First-principles data

compound, space group, functional, remark, result
MgIn2SnO6, R3, r2SCAN, -, volume of the unit cell (hexagonal axes) 358.8 Å³; number of atoms in the cell 30
Cd1 S2 Se2 Zn3, Cm, Stillinger-Weber (force field), -, unit cell volume (16 atoms) 361.3 Å³
Be2Br3I, P1, r²SCAN+D3(BJ), -, cell volume 173.8 Å³; number of formula units Z 1
GaSiO3, P-31m, r2SCAN, -, cell volume 114.2 Å³; number of atoms in the cell 10; volume per atom 11.42 Å³
Zn4GeSe5, I4, vdW-DF2, -, cell volume 478.9 Å³; number of formula units Z 2; volume per atom 23.95 Å³
Ag3 Bi2 Cs3, R-3m, r²SCAN+rVV10, -, volume of the unit cell (hexagonal axes) 895.9 Å³; number of formula units Z 3
Hf1 In1 S5 Sb1, P21/m, r²SCAN+rVV10, -, unit cell volume (32 atoms) 756.2 Å³; volume per atom 23.63 Å³
argyrodite Ag8GeS6, -, LDA, it relaxed far from the starting structure, conventional cell volume (Z = 4) 1104 Å³